DFT results

Within r²SCAN+U+rVV10, Hg$_2$V$_3$Cl$_8$ (mercury vanadium chloride) in C2/m is found to have a volume of 27.8 Å^3/atom.
Within r²SCAN, Ta$_5$W$_4$ intermetallic in I4/mmm is found to have a formation energy per atom of -0.05 eV per atom.
Within MACE-MPA-0 (machine-learned potential), Ti$_3$SeS$_5$ in P31m (remark: doubtful: it includes the strain energy of another functional's geometry) is found to have a formation energy per atom of -1.25 eV per atom.
Within r²SCAN+rVV10, AgHgCd$_2$InTeS$_4$ in P1 is found to have a modulus of rigidity (G) of 14 GPa and a tensile modulus of 39 GPa.
AlVO$_4$ (aluminum vanadium oxide) in I-4 was studied in r²SCAN, where its net magnetization equals 0.00 μB per atom.
CoGa$_2$TeO$_8$ in Cmmm was studied in r²SCAN+U shifted to the HSE06 gap, where its static index of refraction (electronic only) equals 2.29, its optical dielectric constant equals 5.27, its refractive index n (λ = 589 nm) equals 2.49, its birefringence in the long-wavelength limit equals 0.362, its birefringence at 589 nm equals 0.586 and its direct optical absorption onset E$_{onset}$ at 1 μm⁻¹ equals 2.59 eV.
Within r²SCAN+SOC, Au$_2$AsP$_2$ in C2/m (remark: The undoped crystal's own electrons and holes change the coefficient by 10 μV/K or more up to 10²⁰ per cm³ at 300 K, up to 10²⁰ at 600 K and up to 10²⁰ at 900 K, and the second set's often at heavier doping and lower temperature too. Those values, of which some even have their sign reversed, hang on the overlap, and on giving electrons and holes the same relaxation time. r2SCAN can close a real gap. HSE06 gives these bands no gap) is found to have an undoped electrical conductivity over relaxation time at 300 K of 9.9 ×10¹⁸ per Ω m s, an undoped electrical conductivity over relaxation time at 600 K of 12 ×10¹⁸ per Ω m s and an undoped electrical conductivity over relaxation time at 900 K of 15 ×10¹⁸ per Ω m s.
Within r²SCAN, SrNi4O8 in R-3m is found to have a net magnetization of 0.15 μB per atom.
Within PBEsol, Sc2InO in R-3m (at 1.5 GPa) is found to have a volume of 16.2 Å^3/atom.
Ir3Ge7-type Mo$_3$Sb$_7$ was studied in r²SCAN, where its mean vibrational wavenumber of the Mo sublattice equals 192 cm⁻¹ and its mean vibrational wavenumber of the Sb sublattice equals 117 cm⁻¹.
Within r²SCAN, ZnPo in F-43m is found to have a calculated min. direct gap of 0.14 eV.
K3Tl3VBr8 in R-3m was studied in r²SCAN+U+rVV10, where its n-type DOS effective mass equals 2.8 mₑ, its N$_C$ (300 K) equals 1.2e+20 cm^-3, its energy difference from the first conduction band to the next with the same spin equals 0.25 eV, its separation between the spin-up and spin-down conduction band minima equals 0.18 eV, its effective mass (holes) equals 4.3 mₑ and its DOS effective mass m*$_{DOS}$ (holes) equals 7.4 mₑ.